First-principles data

According to DFT-r2SCAN, Tm2MgGe2 (P4/mbm) has an elastic constant (C11) of 146 GPa, an elastic constant (C12) of 45.9 GPa, an elastic constant (C13) of 52.3 GPa, an elastic constant (C33) of 153 GPa, an elastic constant (C44) of 81.9 GPa and an elastic constant (C66) of 74.1 GPa. At the DFT-r2SCAN level, Hf2SnC MAX phase (P63/mmc) shows an elastic constant (C11) of 259 GPa, an elastic constant (C12) of 66.2 GPa, an elastic constant (C13) of 104 GPa, an elastic constant (C33) of 264 GPa and an elastic constant (C44) of 104 GPa. According to DFT-r2SCAN, MnFe4 (I4/m) has an elastic constant (C16) of 41.4 GPa. At the r2SCAN+U level, AlIr5V6O24 (Imm2) (temperature: 300, grain: 50) shows a share of the heat-carrying phonons' scattering that is by four-phonon collisions at 300 K by the Boltzmann equation in r2SCAN+U of 2.4 % and a free path beyond which half of the heat is carried at 300 K by the Boltzmann equation in r2SCAN+U of 179.0 nm.